Simulation summary

trigonal SnSbSe2S2 (P-3m1) | r2SCAN+rVV10 | unit cell volume (Z = 4) 596.2 Å³
orthorhombic ZnY2Se4 (Pnma) | r2SCAN+rVV10 | conventional cell volume 756.6 Å³ | number of atoms in the cell 28
rhombohedral Be3Mg2STe4 (R3m) | PET-OMat-S (machine-learned potential) | cell volume (hexagonal axes) 758.5 Å³ | number of atoms in the cell 30
cubic InPr3O (Pm-3m) | DFT-r2SCAN | volume of the conventional unit cell (5 atoms) 126.5 Å³
MnP-type PtGe (Pnma) | DFT-HSE06 | cell volume (Z = 4) 130.0 Å³
tetragonal AgAuPtTi (I-4m2) | DFT-r2SCAN | unit cell volume 128.6 Å³ | number of atoms in the cell 8 | volume per atom 16.08 Å³
YbCu (Cmcm) | DFT-r2SCAN | unit cell volume 172.2 Å³ | number of formula units Z 4
monoclinic AuCu3Ba8 (C2/m) | DFT-PBEsol | volume of the unit cell (Z = 2) 903.4 Å³
tetragonal Co4SmHoP4 (P4/mmm) | DFT-PBE | cell volume V 140.4 Å³ | number of atoms in the cell 10 | volume per atom 14.04 Å³
TiVGe2Si2 (F222) | DFT (LDA) | unit cell volume (Z = 4) 328.2 Å³ | volume per atom 13.68 Å³
Mg26Cd9SnTe36 (P-4m2) | HSEsol | cell volume V 2415 Å³ | number of atoms in the cell 72 | volume per atom 33.54 Å³
trigonal Rb2CsCl3 (P-3m1) | N12 | unit cell volume (Z = 1) 229.9 Å³ | volume per atom 38.31 Å³